DFT results

| crystal | space group | theory | result |
|---|---|---|---|
| Sr2Au2AsP | P-6m2 | r²SCAN | volume of the unit cell (6 atoms) 143.9 Å³ |
| Al$_4$C$_2$SeS | I-4, #82 | HSE | volume of the unit cell (16 atoms) 252.5 Å³; volume per atom 15.78 Å³ |
| half-Heusler LaPtBi | - | r2SCAN+rVV10 | volume of the unit cell 329.0 Å³; number of atoms in the cell 12; volume per atom 27.42 Å³ |
| CsCl-type InRh | Pm-3m, #221 | MACE-MPA-0 (machine-learned potential) | volume of the unit cell (2 atoms) 33.95 Å³; volume per atom 16.97 Å³ |
| InPSe2S2 | P1 | r2SCAN+rVV10 | volume of the unit cell 155.6 Å³; number of formula units Z 1 |
| WTe2 | P-6m2 | r2SCAN+rVV10 | volume of the unit cell 239.1 Å³; number of formula units Z 3; volume per atom 26.57 Å³ |
| orthorhombic Co$_2$Si | - | GGA-PBEsol | volume of the unit cell 123.0 Å³; number of atoms in the cell 12 |
| HfCu$_2$Ga$_2$ | P4/nmm, #129 | r²SCAN | volume of the unit cell (10 atoms) 151.0 Å³; volume per atom 15.10 Å³ |
| Os$_6$BSi$_2$ | P-62m, #189 | HSE | volume of the unit cell 112.7 Å³; number of atoms in the cell 9 |
| V$_2$Pt$_2$Se$_5$Te$_3$ | P3m1, #156 | rev-vdW-DF2 | volume of the unit cell (12 atoms) 270.3 Å³ |
| LaAuTe | Pnma, #62 | GGA-PBEsol | volume of the unit cell (12 atoms) 334.3 Å³ |
| V$_2$CSn MAX phase | - | PET-MAD-S 1.6 (machine-learned potential) | volume of the unit cell (Z = 2) 107.4 Å³ |